Task: estimate the r2SCAN result for the lithium strontium aluminum nitride LiSrAl2N3 in P63/mmc, #194.
Answer: magnetic moment per formula unit 0.00 μB

Task: estimate the HISS result for IrCo4Ag intermetallic in P3m1, #156 (remark: another spin order may be lower).
Answer: magnetic moment 8.83 μB/formula unit

Task: estimate the PBE+U result for the manganese vanadium oxide MnVO3 in Cc, #9.
Answer: total spin moment per formula unit 0.00 μB

Q: What does HSE06 give for the cesium cobalt fluoride CsCoF3 in P63/mmc, #194?
A: The total spin moment per formula unit is 3.0 μB.

Q: What does r²SCAN+rVV10 give for CsTaW3Te2S6 in P63/mmc, #194?
A: The magnetic moment per formula unit is 0.00 μB.

Task: estimate the r2SCAN result for the yttrium nickel antimonide YNi2Sb2 in P4/nmm, #129.
Answer: magnetic moment per formula unit 0.00 μB

Task: estimate the r2SCAN result for the hafnium iron arsenide HfFe4As2 in P42/mnm, #136.
Answer: magnetic moment per formula unit 9.64 μB

Q: What does r2SCAN give for the lithium yttrium cobalt hydride LiYCoH5 in P4/nmm, #129?
A: The total magnetic moment per formula unit is 0.00 μB.

Q: What does r²SCAN+rVV10 give for Mg2Ge2As3P in C2?
A: The magnetic moment is 0.00 μB per formula unit.

Task: estimate the optB86b-vdW result for NbSeS in P-6m2, #187.
Answer: total spin moment per formula unit 0.00 μB

Task: estimate the HSE06+D3 result for spinel CdCr2Se4 in Fd-3m (remark: D3 may have made this false).
Answer: magnetic moment per formula unit 6.00 μB

Task: estimate the SCAN result for Fe2Pd intermetallic in I4/mmm, #139.
Answer: magnetic moment 6.20 μB per formula unit